r²SCAN+rVV10 gives the 121Sb Mössbauer effect in Yb2Cs2SbP (space group P4mm) an isomer shift against InSb (Sb) of 1.41 mm/s, a quadrupole coupling (Sb) of -3.07 mm/s, a field gradient Vzz (Sb) of 7.00 ×10²¹ V/m² and a field gradient's asymmetry (Sb) of 0.00.

r²SCAN+rVV10 predicts that SnY3K3S8 (space group R-3m) has a distance to the next valence band of 0.00 eV.

HSE gives CsRbThPbS4 (space group P2/m) a lowest optical phonon at the zone centre (negative if imaginary) of 39.68 cm⁻¹.

r²SCAN with HSE06 band edges predicts that Vac_N in Al3YN4 (space group Cm) (2a site at x = 0.57, y = 0, z = 0.27, growth conditions giving the lowest defect formation energy) (remark: further charges may be stable) has a formation energy with Fermi level at valence band top (charge +3) of -4.30 eV, a formation energy with Fermi level at valence band top (charge +2) of -3.63 eV, a formation energy with Fermi level at valence band top (charge +1) of -2.05 eV, a formation energy with Fermi level at valence band top (charge 0) of 0.56 eV and a formation energy with Fermi level at valence band top (charge -1) of 3.90 eV.